Computed values

According to r2SCAN, Ni2TiIn intermetallic (space group Fm-3m, #225) has a reflectance (450 nm) of 55 %, a reflectance (550 nm) of 47 %, a reflectance (633 nm) of 52 % and a reflectance (650 nm) of 52 %.
At the r2SCAN level, ZrNbIr6 (space group P4/mmm) shows a reflectance (450 nm) of 61 %, a reflectance (550 nm) of 58 %, a reflectance (633 nm) of 53 % and a reflectance (650 nm) of 52 %.
At the r2SCAN level, the palladium gallium oxide PdGaO2 (space group R-3m, #166) shows a reflectance (450 nm) of 36 %, a reflectance (550 nm) of 30 %, a reflectance (633 nm) of 32 % and a reflectance (650 nm) of 32 %.
At the r2SCAN level, Y6C2Se3S (space group C2/m, #12) shows a reflectance (450 nm) of 25 %, a reflectance (550 nm) of 26 %, a reflectance (633 nm) of 25 % and a reflectance (650 nm) of 24 %.
At the r2SCAN level, SrIrPtGa2 intermetallic (space group P4/nmm, #129) shows a reflectance (450 nm) of 55 %, a reflectance (550 nm) of 62 %, a reflectance (633 nm) of 61 % and a reflectance (650 nm) of 61 %.
According to r2SCAN, Ta2Ir2In (space group P4/mbm) has a reflectance (450 nm) of 56 %, a reflectance (550 nm) of 55 %, a reflectance (633 nm) of 55 % and a reflectance (650 nm) of 55 %.
According to r2SCAN, ZnInGa2 intermetallic (space group P2_1/m, #11) has a reflectance (450 nm) of 87 %, a reflectance (550 nm) of 87 %, a reflectance (633 nm) of 85 % and a reflectance (650 nm) of 85 %.
At the r²SCAN+rVV10 level, BaLaIr (space group P-3m1) shows a reflectance (450 nm) of 30 %, a reflectance (550 nm) of 27 %, a reflectance (633 nm) of 22 % and a reflectance (650 nm) of 25 %.